Calculated properties

| Formula | Symmetry | Functional | Result |
|---|---|---|---|
| tetragonal γ-lithium metaaluminate | - | r2SCAN | unit-cell volume 166.2 Å³; number of atoms in the cell 16; volume per atom 10.39 Å³ |
| SnGeSiO6 | P2 | MACE-MPA-0 (machine-learned potential) | unit-cell volume (Z = 1) 158.4 Å³; volume per atom 17.61 Å³ |